DFT results

1. LiAuP2 (C2/m, #12), Hg substitutional on Au (HgAu), 1 in 12: MACE-MPA-0 (machine-learned potential) substitutional energy 0.56 eV
2. Ba5Ga6O14 (Cmc21): r²SCAN density of states effective mass for electrons 0.39 m0, conduction band effective density of states Nc at 300 K 6.1e+18 per cm³, energy of the next conduction band above the lowest one 0.92 eV, effective mass (holes) 11 m0, hole DOS mass mdh 8.0 m0, effective density of states at the valence band edge at 300 K 5.7e+20 per cm³
3. TaV2C2 (R-3m, #166): SevenNet-0 (machine-learned potential) heat of formation -0.53 eV/atom
4. CaPb2WO6 (C2/m, #12): r²SCAN harmonic average of the effective mass of holes over crystal directions 0.813 m0, ω_max(Γ) of the simulation cell 804.7 cm⁻¹
5. green phase BaHo2CuO5: r²SCAN (remark: without LO-TO splitting) highest Γ-point phonon frequency 612 cm⁻¹
6. Li4OsH6 (R-3c, #167), Rh substitutional on Os (RhOs), 1 in 4: r²SCAN mean distance between the dopant and its 6 nearest neighbours 1.696 angstrom
7. ordered ZnGe0.5Si0.5N2 (P21, #4), mobile holes (h⁺): r2SCAN + spin-orbit coupling Seebeck coefficient α for a doping density of 1e+18/cm³ at 600 K 808 μV K⁻¹, Seebeck coefficient α for a doping density of 1e+19/cm³ at 600 K 610 μV K⁻¹, Seebeck coefficient α for a doping density of 1e+20/cm³ at 600 K 413 μV K⁻¹, Seebeck coefficient α for a doping density of 1e+21/cm³ at 600 K 222 μV K⁻¹
8. ε1-copper germanide, (100) surface plane, outermost layer Cu3Ge, subsurface Cu3Ge: r²SCAN E_surf 1.08 J m-2
9. Rh2TiGa (I4/mmm, #139): r²SCAN minimum rhodium–gallium bond distance d_min 2.64 angstrom, minimum rhodium–titanium bond distance d_min 2.64 angstrom
10. SrLaSn2 (P4/mmm): r²SCAN CIELAB lightness L* 77, colour parameter a* 4, CIELAB b* 0.00, chroma C* 4
11. Cs2NdTbS4 (P-3m1, #164): r2SCAN+rVV10 (remark: 4f levels left out) energy above hull (E_hull) 5 meV atom⁻¹, ρ 4.86 g/cm^3
12. Y3GeTe2 (C2/m, #12): r2SCAN+rVV10 theoretical band gap including spin-orbit coupling 0.00 eV
13. ordered Hf0.25Zr0.25Ti0.5S2 (C2/m, #12), nanosheet, 1 layer: MACE-MPA-0+D3(BJ) (machine-learned potential) cleavage energy Ecl 0.41 J m-2
14. YbZr2Ru3 (P4/mmm, #123): r²SCAN net magnetic moment μ 0.00 μ_B/atom
15. CaCdCu (P4/nmm): GGA-PBEsol heat of formation -0.13 eV/atom
16. thallium bismuth telluride (R3m, #160): GGA-PBEsol minimum optical phonon frequency ω_min at the Γ point (imaginary modes negative) 44.75 cm⁻¹